Calculated properties

We ran r2SCAN+rVV10 on NbFrS₄ (C2/c, #15) and found that its mean Bader basin volume (Fr) is 43.1 Å³, its mean Bader basin volume (Nb) is 12.7 Å³ and its mean Bader basin volume (S) is 31.7 Å³.
When LaPd4As3 (P4/mmm) is calculated with r2SCAN meta-GGA, the shear modulus is 31.7 GPa, the Young's modulus is 87.4 GPa, the Poisson ratio is 0.38, the density is 8.82 g/cm³, the hydrostatic bulk modulus is 120 GPa and the universal anisotropy index is 0.40.
When CaMnF6 (R-3) is calculated with revPBE0 (remark: doubtful: it relaxed to a cell whose proportions differ from the given one's by over 8%), the calculated band gap is 6.24 eV.
We ran r2SCAN shifted to the HSE06 gap on NbSrF₆ (R3̄m, #166) and found that its calculated onset above band gap is 0.10 eV, its onset of direct absorption at 10 per μm is 7.24 eV, its direct absorption at 589 nm is 0.00 per μm and its efficiency of an ideal solar cell 0.5 μm thick by direct absorption is 2.5 %.